DFT results

When Hf (P6/mmm) is calculated with r²SCAN, the mean on-site force constant Φ<sub>ii</sub> of Hf is 130 N/m.

When electrons in the conduction band of Al<sub>2</sub>O<sub>3</sub> (C2/m) is calculated with r²SCAN with spin–orbit coupling, the maximum power factor divided by relaxation time at room temperature is 2.6 ×10¹⁰ W/(m K² s), the maximum power factor divided by relaxation time at 600 K is 7.2 ×10¹⁰ W/(m K² s) and the maximum power factor divided by relaxation time at 900 K is 12 ×10¹⁰ W/(m K² s).

When berthierite (FeSb<sub>2</sub>S<sub>4</sub>) is calculated with r²SCAN, the effective mass of electrons along the crystallographic b axis is 0.97 m_0, the electron effective mass along a is 1.8 m_0 and the m<sub>e</sub>*[001] is 5.0 m_0.

We ran PBEsol on RhNiPt2Al4 (Imm2) and found that its electronic density of states near the Fermi level (within about 0.4 eV) is 0.423 states/eV per atom.

When the (011) surface of C13H10CdFNO5 (P-1) (ending in H over CH2) is calculated with r²SCAN+rVV10, the shift of the outer H atoms toward the vacuum, relative to the slab midplane is 0.14 angstrom.

When electrons in Sr6YAl(BO3)6 (R-3) is calculated with r²SCAN with spin–orbit coupling, the thermopower S with 1e+18 carriers/cm³ at room temperature is -410 uV/K, the thermopower S with 1e+19 carriers/cm³ at room temperature is -218 uV/K, the thermopower S with 1e+20 carriers/cm³ at room temperature is -72 uV/K and the thermopower S with 1e+21 carriers/cm³ at room temperature is -9 uV/K.

We ran r²SCAN with spin–orbit coupling on Ga<sub>2</sub>Se<sub>2</sub>S (Cc) and found that its thermopower S (undoped, T = 900 K) is -667 uV/K.

We ran r²SCAN with spin–orbit coupling on electrons in TbH3 (P-3c1) (remark: The undoped crystal's own electrons and holes change the coefficient by 10 μV/K or more up to 10¹⁹ per cm³ at 300 K, up to 10¹⁹ at 600 K and up to 10²⁰ at 900 K, and the second set's often at heavier doping and lower temperature too. Those values, of which some even have their sign reversed, hang on the gap, and on giving electrons and holes the same relaxation time. r2SCAN can close a real gap. In the DFT code and without spin-orbit coupling, HSE06 gives these bands a gap of 0.27 eV) and found that its maximum power factor divided by relaxation time at room temperature is 2.6 ×10¹⁰ W/(m K² s), its maximum power factor divided by relaxation time at 600 K is 7.2 ×10¹⁰ W/(m K² s) and its maximum power factor divided by relaxation time at 900 K is 13 ×10¹⁰ W/(m K² s).